DFT results

Within PBEsol, BaCu2O2 [I41/amd] (under +4.5% shear between [001] and [100]) (remark: doubtful) is found to have an ε∞ (isotropic average) of 6.286 and a long-wavelength index of refraction (isotropic average) of 2.507.

Within r2SCAN, Cd4S2SeTe [Cm] (remark: doubtful) is found to have an ε∞ (isotropic average) of 6.267 and a long-wavelength index of refraction (isotropic average) of 2.503.

Within PBEsol, InGaSeS [Pm] (remark: doubtful) is found to have an ε∞ (isotropic average) of 9.053 and a long-wavelength index of refraction (isotropic average) of 3.009.

Ba2SrCaO8 [Immm] was studied in PBEsol, where its ε∞ (isotropic average) equals 3.579 and its long-wavelength index of refraction (isotropic average) equals 1.892.

Within r2SCAN+D3(BJ)-ATM, InAl4SbAs4 [Imm2] (+1.5% biaxial strain in the (001) plane, other dimensions held) (remark: doubtful) is found to have an ε∞ (isotropic average) of 9.559 and a long-wavelength index of refraction (isotropic average) of 3.092.

MgZn5S4Se2 [P3m1] (under biaxial strain of +2% in the (0001) plane, other dimensions fixed) was studied in r2SCAN+D3(BJ)-ATM, where its ε∞ (isotropic average) equals 5.389, its long-wavelength index of refraction (isotropic average) equals 2.321 and its birefringence Δn (ne − no) equals -0.022.

Within PBEsol, Mg2Si2P2SbAs [P1] (remark: doubtful) is found to have an ε∞ (isotropic average) of 10.66 and a long-wavelength index of refraction (isotropic average) of 3.265.

ordered BaSe0.25Te0.75 [Pmmm] (4.5 GPa) was studied in PBEsol (remark: doubtful), where its ε∞ (isotropic average) equals 6.716 and its long-wavelength index of refraction (isotropic average) equals 2.591.